DFT results

According to DFT-r2SCAN, orthorhombic Nb6Si5 (space group Ibam, No. 72) has a D_calc of 6.71 g/cm^3, an E_compound − E_competing phases of 52 meV per atom, a cohesive energy of the solid of 6.26 eV/atom and a density of states at the Fermi level of 0.51 per eV per atom.

At the r2SCAN+rVV10 shifted to the HSE06 gap level, Cs2TlBr5 (space group Pnma) shows a calculated absorption onset relative to the band gap of 0.28 eV, a threshold energy for direct absorption of 10 per micrometer of 3.00 eV, an α at 589 nm (direct transitions only) of 0.028 per μm and a limiting efficiency of a 0.5-micrometre-thick solar cell based on the direct absorption spectrum of 14.2 %.

According to DFT-r2SCAN, the (010) facet of trigonal CoIn16Si15O48 (space group P312, No. 149) has a surface energy γ of 0.98 J/m².

According to DFT-r2SCAN, monoclinic Ag8Ga2Al (space group C2/m, No. 12) has an abs(CQ) for Al of 0.745 MHz and a max. NQR freq. (Al) of 0.204 MHz.

At the r2SCAN+U level, triclinic MgCrV(PO4)2F2 (space group P-1, No. 2) shows a density of states effective mass for electrons of 8.7 m0, a Nc at room temperature of 6.4e+20 cm⁻³, a splitting between the lowest CB and the next like-spin CB of 0.33 eV, a mh* of 8.5 m0, a hole DOS effective mass of 7.7 m0 and an effective valence band density of states (300 K) of 5.4e+20 cm⁻³.

At the DFT-r2SCAN level, hexagonal ScNb2B6 (space group P6/mmm, No. 191) shows a calculated electronic band gap of 0.00 eV.

According to DFT-r2SCAN, orthorhombic CaMgSn (space group Pnma, No. 62) has a nearest-neighbour Mg–Sn distance of 2.91 angstrom and a nearest-neighbour Ca–Sn distance of 3.26 angstrom.

At the r2SCAN+rVV10 level, a neutral Y vacancy (next to 3 In, 3 Sn and 2 Y) in Y10In3Sn3 (space group P-62m) (32-atom cell) shows a N(E) within ~0.4 eV of EF of 0.849 states/eV per atom.

According to DFT-r2SCAN, rhombohedral Cs3(B12H12)Cl (space group R-3m, No. 166) has an averaged Cs self-IFC of 24 N/m, an averaged B self-IFC of 444 N/m, an averaged H self-IFC of 151 N/m and an averaged Cl self-IFC of 19 N/m.

According to PET-OMAD-S (machine-learned potential), CuIn6Sb2 (space group P-6) has a volume per atom of 25.1 Å³ per atom.

At the DFT-r2SCAN level, Sr2CdTeO6 (space group P21/c) shows a D_calc of 6.16 g/cm^3, an E_compound − E_competing phases of -31 meV per atom and a cohesive energy of the solid of 4.57 eV/atom.

According to r2SCAN+rVV10, orthorhombic CsK2IrO2 (space group Pnnm, No. 58) has a calculated electronic band gap of 1.70 eV.